| crystal | symmetry | functional | undoped Seebeck coefficient (a, 600 K) [μV/K] | undoped Seebeck coefficient (a, 900 K) [μV/K] | undoped Seebeck coefficient (c, 600 K) [μV/K] | undoped Seebeck coefficient (c, 900 K) [μV/K] |
|---|---|---|---|---|---|---|
| NdTeCl | P4/nmm | HSE06 | 23 | -23 | -585 | -419 |